Calculated properties

CrO5Se in P-1 / r2SCAN meta-GGA / average electron effective mass: 0.59 m_0
Al3PAsSb in P3m1 / r2SCAN meta-GGA / average electron effective mass: 0.36 m_0
GaMg2AgS4 in I-42m / DFT (PBEsol) / average electron effective mass: 0.21 m_0
Li2CeAcSe4 in P2/m / r2SCAN+rVV10 / average electron effective mass: 3.20 m_0
PuBiK2S4 in P2/m / r2SCAN+rVV10 / average electron effective mass: 21.00 m_0
ZrHSeCl in R3m / r2SCAN+rVV10 / average electron effective mass: 1.20 m_0
Sc11Sb3O24 in P1 / r2SCAN meta-GGA / average electron effective mass: 1.30 m_0
Fe7Si2O12 in C2/c / r2SCAN+U / average electron effective mass: 3.60 m_0